DFT results

When Cd3B2Pb3C2 (P-6m2) is calculated with DFT (PBE), the unit cell volume is 200.4 Å³, the number of formula units Z is 1 and the volume per atom is 20.04 Å³.
We ran r2SCAN+U on FeCuAg₂O₄ (P2/m) and found that its unit cell volume (Z = 1) is 96.80 Å³.
We ran PET-OMAD-S (machine-learned potential) on HfV2In4 (I4/mmm) and found that its cell volume (14 atoms) is 264.0 Å³.
We ran rVV10 on Ge₃S₂Se₄ (P3m1) and found that its volume of the unit cell is 203.7 Å³, its number of atoms in the cell is 9 and its volume per atom is 22.64 Å³.
We ran r2SCAN meta-GGA on Zn₃Mg₂S₄Te (R3m) and found that its conventional cell volume (hexagonal axes) is 677.8 Å³ and its number of atoms in the cell is 30.
When InMn₂AgTe₄ (I4̄2m) is calculated with HSE06 hybrid DFT, the unit cell volume is 532.2 Å³ and the number of atoms in the cell is 16.
We ran MACE-MPA-0 (machine-learned potential) on PdTiB (P3̄m1) and found that its cell volume V is 74.03 Å³ and its number of formula units Z is 2.
When SnGe₂C (P3m1) is calculated with rev-vdW-DF2, the unit cell volume is 77.44 Å³, the number of atoms in the cell is 4 and the volume per atom is 19.36 Å³.
When ScPt2Zn3 (P6/mmm) is calculated with HISS, the volume of the conventional unit cell (Z = 1) is 97.20 Å³.
We ran SevenNet-l3i5 (machine-learned potential) on Cd₅Mg (P6̄2m) and found that its cell volume (6 atoms) is 134.7 Å³.
We ran r2SCAN+rVV10 on CuKCsAs (P2₁/m) and found that its cell volume V is 240.5 Å³ and its number of formula units Z is 2.
When WMo2S2Se4 (Cm) is calculated with optB88-vdW, the cell volume (18 atoms) is 366.7 Å³.
When AlGaB₂P₄ (Pmm2) is calculated with DFT (PBEsol), the unit cell volume is 127.0 Å³ and the number of formula units Z is 1.
We ran DFT-LDA on Cd₅HgS₂Te₄ (P3m1) and found that its unit cell volume is 355.6 Å³ and its number of atoms in the cell is 12.
When MgMn6O12 (Cc) is calculated with r2SCAN+U, the unit cell volume (Z = 4) is 787.4 Å³ and the volume per atom is 10.36 Å³.
When RbNbO₃ (rubidium niobate) (R3m) is calculated with r2SCAN meta-GGA, the cell volume (hexagonal axes) is 205.8 Å³, the number of formula units Z is 3 and the volume per atom is 13.72 Å³.